DFT results

r2SCAN+rVV10 run on ordered CdTe0.5Se0.5 [I-42d, No. 122], small electron polaron (remark: no self-trapped carrier was found) finished: trapping energy = 0.00 eV
r2SCAN+rVV10 shifted to the HSE06 gap run on C16H32N8O4PtS4 [P-1, No. 2] finished: refractive index at 589 nm (at 31° from a) = 1.73, refractive index at 589 nm (at 28° from b) = 1.90, refractive index at 589 nm (at 63° from c) = 1.94
HSE06 hybrid DFT run on Li3SmBi2 [P-3m1, No. 164], mobile holes (h⁺) finished: Seebeck coefficient at 600 K (doping 1e+18 per cm³) = 0 μV/K, Seebeck coefficient at 600 K (doping 1e+19 per cm³) = 22 μV/K, Seebeck coefficient at 600 K (doping 1e+20 per cm³) = 78 μV/K
DFT (PBEsol) run on Cs2Al2SeS3 [Pm] finished: static dielectric constant = 7.8
r2SCAN meta-GGA run on RhB [P63/mmc] finished: width of hyperbolic range = 0.00 eV, mean interband ε2 from 800 to 2500 nm = 9.7
r2SCAN+rVV10 run on ordered Mg0.5Hg0.5Te [R3m, No. 160] finished: highest mode slope = 10.6 cm-1/GPa, highest mode Gruneisen parameter = 1.73, least Gruneisen parameter of modes from 50 cm-1 = 1.2, bulk modulus = 41 GPa
HSE06 hybrid DFT run on C-type Y2O3, Al incorporated on the Y sublattice neighboring Al incorporated on the Y sublattice (remark: the host may rearrange around Al_Y–Al_Y(+2)) finished: transition level above valence band (+2/+1) = 0.79 eV, transition level below conduction band (+2/+1) = 4.87 eV
r2SCAN meta-GGA run on Y2GaS [Cmcm, No. 63] finished: permittivity at 633 nm (ε1) = -1.0, permittivity at 633 nm (ε2) = 9.7
r2SCAN meta-GGA run on TiTa4Cr5 [P4/mmm, No. 123] finished: volume = 14.5 Å³/atom
r2SCAN meta-GGA run on Pd13S2 [P-1] finished: states at the Fermi level = 0.57 per eV per atom
r2SCAN meta-GGA run on VPd [Pmma, No. 51], +0.75% uniaxial strain along [100] finished: volume = 13.9 Å³/atom
DFT-LDA run on Mg2S3O [P21] finished: formation energy = -1.34 eV/atom
r2SCAN meta-GGA run on Sc5As4Te (105) [Immm, No. 71] finished: work function = 3.78 eV
HSE06 + SOC run on WO2(TeO3) [Cc, No. 9], mobile holes (h⁺) finished: Seebeck coefficient at 300 K (doping 1e+18 per cm³) = 565 μV/K, Seebeck coefficient at 300 K (doping 1e+19 per cm³) = 370 μV/K, Seebeck coefficient at 300 K (doping 1e+20 per cm³) = 197 μV/K, Seebeck coefficient at 300 K (doping 1e+21 per cm³) = 70 μV/K
PBE0 run on ordered Hf0.5Zr0.5O2 [Pc, No. 7], F incorporated on the O sublattice neighboring La incorporated on the Hf sublattice, an ordered alloy (remark: the host may rearrange around F_O–La_Hf(+2); the host may rearrange around La_Hf(+1)) finished: binding energy (positive if they attract) (F_O(+1) + La_Hf(+1) → F_O–La_Hf(+2)) = 0.09 eV
r2SCAN meta-GGA run on Mn2Pd3Au6 [C2/m, No. 12] finished: density of states within about 0.4 eV of the Fermi level = 0.343 states/eV per atom, spin polarisation near the Fermi level = -18.11 %, largest spin moment on one atom = 4.362 μB